Crystal  Symmetry  Theory  Result
rhombohedral KGeSb  R3m  r²SCAN+rVV10  shear modulus 21 GPa; Young's modulus 51 GPa
rhombohedral Al<sub>4</sub>CdAs<sub>4</sub>S  R3m  DFT (r2SCAN)  shear modulus 38.0 GPa; Young's modulus 97.0 GPa; Poisson ratio 0.28; density 3.94 g/cm³; hydrostatic bulk modulus 72.6 GPa; universal anisotropy index 0.63
tetragonal Zn<sub>4</sub>CsP<sub>3</sub>  P4/mmm  DFT (r2SCAN)  shear modulus 28.1 GPa; Young's modulus 69.5 GPa; Poisson ratio 0.23; density 4.72 g/cm³; hydrostatic bulk modulus 42.2 GPa; universal anisotropy index 0.54
marcasite-type RuSb<sub>2</sub>  Pnnm  DFT (r2SCAN)  shear modulus 88 GPa; Young's modulus 215 GPa
tetragonal GaCoLa<sub>2</sub>C  P4/mmm  DFT (r2SCAN)  shear modulus 43.9 GPa; Young's modulus 112 GPa; Poisson ratio 0.27; density 6.48 g/cm³; hydrostatic bulk modulus 81.6 GPa; universal anisotropy index 1.2
rhombohedral Cr<sub>2</sub>CoGeO<sub>6</sub>  R3  r²SCAN+U  shear modulus 109 GPa; Young's modulus 281 GPa; Poisson ratio 0.29; density 5.62 g/cm³; hydrostatic bulk modulus 221 GPa; universal anisotropy index 0.02
LiRhGa2  Fm-3m  r²SCAN+rVV10  shear modulus 43 GPa; Young's modulus 117 GPa
La2GdO3  P-3m1  DFT (r2SCAN)  shear modulus 71.2 GPa; Young's modulus 182 GPa; Poisson ratio 0.28; density 8.25 g/cm³; hydrostatic bulk modulus 135 GPa; universal anisotropy index 0.64
monoclinic TiZrC  C2/m  DFT (r2SCAN)  shear modulus 67.1 GPa; Young's modulus 171 GPa; Poisson ratio 0.28; density 5.49 g/cm³; hydrostatic bulk modulus 124 GPa; universal anisotropy index 1.7
orthorhombic Zn<sub>2</sub>Ag<sub>2</sub>Ba<sub>3</sub>  Immm  DFT (r2SCAN)  shear modulus 6.2 GPa; Young's modulus 17.0 GPa; Poisson ratio 0.37; density 5.43 g/cm³; hydrostatic bulk modulus 20.4 GPa; universal anisotropy index 1.1
Ta4W3  Cm  DFT (r2SCAN)  shear modulus 85.6 GPa; Young's modulus 230 GPa; Poisson ratio 0.34; density 17.8 g/cm³; hydrostatic bulk modulus 246 GPa; universal anisotropy index 0.07
monoclinic In<sub>6</sub>Rh<sub>5</sub>Ni  P2/m  DFT (r2SCAN)  shear modulus 60.3 GPa; Young's modulus 161 GPa; Poisson ratio 0.34; density 10.7 g/cm³; hydrostatic bulk modulus 164 GPa; universal anisotropy index 1.1
tetragonal AlNb<sub>4</sub>Sb<sub>2</sub>  I4/mcm  DFT (r2SCAN)  shear modulus 79.1 GPa; Young's modulus 196 GPa; Poisson ratio 0.24; density 7.75 g/cm³; hydrostatic bulk modulus 125 GPa; universal anisotropy index 0.13
Zr2NiAl5  Pbam  DFT (r2SCAN)  shear modulus 86.0 GPa; Young's modulus 208 GPa; Poisson ratio 0.21; density 4.78 g/cm³; hydrostatic bulk modulus 121 GPa; universal anisotropy index 0.08
rhombohedral Ni<sub>7</sub>Pr<sub>2</sub>  -  DFT (r2SCAN)  shear modulus 53.0 GPa; Young's modulus 141 GPa; Poisson ratio 0.33; density 8.76 g/cm³; hydrostatic bulk modulus 136 GPa; universal anisotropy index 0.17
trigonal SnCaF<sub>6</sub>  P312  DFT (r2SCAN)  shear modulus 17.8 GPa; Young's modulus 45.3 GPa; Poisson ratio 0.27; density 3.72 g/cm³; hydrostatic bulk modulus 30.1 GPa; universal anisotropy index 4.6